DFT results

formula	space group	case	method	result
ScZrPdPt	F-43m	-	r²SCAN	ε′(633 nm) -7.9; imaginary permittivity ε″ at 633 nm 8.9
RbLiWO4	P6_3	-	G0W0+BSE	ground-state direct-exciton binding energy 2.536 eV; lowest dipole-allowed exciton energy 5.095 eV; 589 nm refractive index with excitonic contributions included 1.646
AgCu3Ga2	P3m1	-	r²SCAN	heat of formation 0.06 eV/atom
MgGeTe2	R-3m	Li atom occupying a Mg lattice site	HSE	ε(0/-) − Ev 0.00 eV; Ec − ε(0/-) 0.63 eV